Simulation summary

Ca2Ag12Al5 (R-3m); DFT (r2SCAN); shortest Ag–Al bond length 2.66 Å; distance between nearest aluminum atoms 2.66 Å; shortest Ca–Ag bond length 3.30 Å